| Compound | Space group | Method | Result |
|---|---|---|---|
| Y₆GeTe₃S₂ | #12 | r2SCAN+rVV10 | nearest-neighbour Y–S distance 2.79 Å; nearest-neighbour Y–Ge distance 2.80 Å; nearest-neighbour Y–Te distance 3.11 Å |
| Y₂Hf₂Sn₂N | #139 | DFT (r2SCAN) | nearest-neighbour Hf–N distance 2.19 Å; nearest-neighbour Y–N distance 2.65 Å; nearest-neighbour Hf–Sn distance 3.09 Å |
| Ca₂Rh₄AlSi₃ | #115 | DFT (r2SCAN) | nearest-neighbour Rh–Si distance 2.39 Å; nearest-neighbour Rh–Al distance 2.46 Å; nearest-neighbour Ca–Rh distance 3.13 Å |
| Ca₃GaAs₃ | #64 | r2SCAN+rVV10 | nearest-neighbour Ga–As distance 2.45 Å; nearest-neighbour Ca–As distance 2.95 Å |